| crystal | space group | system | functional | remark | result |
|---|---|---|---|---|---|
| orthorhombic BaZnOS(010)/tetragonal HgI2(001) | - | - | r²SCAN+rVV10 with HSE06 band edges | - | barrier height for holes going from the film to the substrate 0.14 eV; barrier height for electrons going from the substrate to the film 1.75 eV |
| Cu2CdGeS2Se2 | Fmm2 | biaxially strained by -2.4% in the (001) plane | CAM-B3LYP | - | volume 21.5 Å³/atom |
| CdZn3Se3Te | P3m1 | +0.75% uniaxial strain along [11-20] | HSE06 | - | computed band gap 0.70 eV |
| Cs2CePm2Se6 | C2/m | - | HSE06 | 4f levels left out | computed minimum direct energy gap 2.15 eV |
| TiFe3C | Pm-3m | - | r2SCAN | - | electronic DOS at the Fermi energy 0.45 per eV per atom |
| Sb3AsSe6 | P2_1/m | two-dimensional crystal, 2-layer-thick film | vdW-DF2 | - | hole eff. mass (directional harmonic avg.) 0.609 mₑ |
| Hf3NbCN3 | P3m1 | - | v2-sregTM | - | density of states N(E) averaged over approximately E_F ± 0.2 eV 0.230 states/eV per atom |
| RbO2Cl | Cmcm | biaxially strained by +0.5% in the (001) plane | SevenNet-0 (machine-learned potential) | doubtful: it relaxed to a cell whose proportions differ from the given one's by over 8% | total energy per atom referenced to zero strain 0.091 meV/atom; mean in-plane stress (negative in compression) 0.131 GPa |
| Sc3AlO | P6_3/mmc | - | r2SCAN | - | mean imaginary part of the interband dielectric function from 800 to 2500 nm 24 |
| jacutingaite (HgPt2Se3) | - | - | HSE06 | - | computed band gap 0.00 eV |
| LiInSSe | I2_12_12_1 | uniaxial [100] strain of -3% | HSE06 | - | computed minimum direct band gap 2.829 eV |
| CaVAsO6 | P-31c | O vacancy, in the growth that favours it most | r²SCAN with HSE06 band edges | further charges may be stable; By its imaginary polar vibration the perfect crystal would distort at 0 K, and these numbers are for the undistorted form | ΔE_f(q = +2) with the Fermi energy at the VBM -4.21 eV; ΔE_f(q = +1) with the Fermi energy at the VBM -2.09 eV |
| amorphous Ti42Al29Hf29 oxide | - | - | r²SCAN with HSE06's shift | a learned potential made the glass | computed E_g (Tauc) 4.400 eV; n(633 nm) 2.115 |
| HfCo3B2 | P6/mmm | - | r2SCAN | - | calculated density 10.40 g/cm^3; energy relative to competing phases 47 meV/atom; cohesive energy per atom 5.98 eV atom⁻¹; DOS at E_F 0.33 per eV per atom |
| ScMgRhPd | F-43m | - | r2SCAN | - | L* (CIELAB colour) 78; a* 2; CIELAB b* (+ yellow, − blue) 12; C* (CIELAB color) 13 |
| 1T-NbSe2 | P-3m1 | - | r²SCAN+rVV10 | - | Bader partial charge averaged over Nb sites 1.58 e; Bader partial charge averaged over Se sites -0.79 e |
| BaAgAu2Zn2 | P-3m1 | - | r2SCAN | - | imaginary part of the dielectric constant due to interband transitions at 0.5 eV 41; imaginary part of the dielectric constant due to interband transitions at 0.75 eV 44; imaginary part of the dielectric constant due to interband transitions at 1 eV 31; imaginary part of the dielectric constant due to interband transitions at 1.25 eV 30; imaginary part of the dielectric constant due to interband transitions at 1.5 eV 22; imaginary part of the dielectric constant due to interband transitions at 2 eV 13 |
| Ca3AgO4 | Pm-3m | - | r2SCAN | has imaginary modes; without LO-TO splitting | maximum zone-center phonon frequency (no LO-TO splitting) 390 cm⁻¹ |
| Ca4Ni4Sn3 | Cmcm | 119Sn Mössbauer spectrum | r2SCAN | - | mean IS (vs. CaSnO3 or SnO2) 1.68 mm/s |
| CuGa2Se4 | I-42m | - | r2SCAN | - | electronic DOS at the Fermi energy 0.57 per eV per atom |
| Rb2UO2I4 | C2/m | - | r²SCAN+rVV10 shifted to the HSE06 gap | - | computed excess of the optical onset over the energy gap 0.05 eV; threshold energy for direct absorption of 10 per micrometer 2.80 eV; direct absorption coefficient at 589 nm 0.00 per μm; theoretical maximum power conversion efficiency of a 0.5 μm thick solar cell from direct absorption 11.9 % |
| Ca6S5 | C2/m | - | r²SCAN+rVV10 | - | elastic modulus c44 42.0 GPa; elastic modulus c55 42.6 GPa; elastic modulus c66 37.2 GPa; elastic modulus c15 -6.9 GPa; elastic modulus c25 6.8 GPa; elastic modulus c35 0.2 GPa |
| HfGe | P6_3/mmc | - | r2SCAN | - | ρλ product along the least favorable axis 53.7 ×10⁻¹⁶ Ω m² |
| NbTi2SiC4 | P3m1 | - | r2SCAN | - | volume 12.7 Å³/atom |
| non-crystalline Se-Ge (24 at.% Ge, balance Se) | - | - | r²SCAN+rVV10 | a learned potential made the glass; this method failed its lab check; its conductivities tend to be low | Allen-Feldman thermal conductivity at 100 K 0.122 W/m-K; Allen-Feldman thermal conductivity at 150 K 0.131 W/m-K; Allen-Feldman thermal conductivity at 200 K 0.134 W/m-K; Allen-Feldman thermal conductivity at 250 K 0.136 W/m-K; Allen-Feldman thermal conductivity at 400 K 0.139 W/m-K; Allen-Feldman thermal conductivity at 500 K 0.140 W/m-K |
| ordered Mg0.25Cd0.75S | P-43m | - | r²SCAN+rVV10 | - | calculated density 4.18 g/cm^3; energy relative to competing phases 17 meV/atom; cohesive energy per atom 3.25 eV atom⁻¹ |
| Y6SnAs2Se3 | C2/m | - | r²SCAN+rVV10 | - | ρλ product along the least favorable axis 26.1 ×10⁻¹⁶ Ω m² |
| FeRuAl2 | P2/m | - | r2SCAN | - | elastic modulus c46 -18.4 GPa |
| Li4FeGeO6 | C2 | - | r²SCAN+U | - | electron effective mass along an axis tilted 12 degrees from [10−1] 4.4 mₑ; conduction-band effective mass along b 6.0 mₑ; electron effective mass along an axis tilted 13 degrees from [101] 7.4 mₑ |
| MoAl5 | P6_322 | (10-11) facet | r2SCAN | - | vacuum work function 4.28 eV |
| Nb6CP2 | C2/m | - | r2SCAN | - | elastic modulus c11 266 GPa; elastic modulus c12 170 GPa; elastic modulus c13 173 GPa; elastic modulus c22 362 GPa; elastic modulus c23 128 GPa; elastic modulus c33 399 GPa |
| TiMnTe4 | P-3m1 | Sb incorporated on the Te sublattice (SbTe) (next to 3 Ti), substitution level 1/16 | HSEsol | - | total spin magnetic moment of the cell 13.1 Bohr magnetons; largest local magnetic moment (spin contribution) 4.018 Bohr magnetons |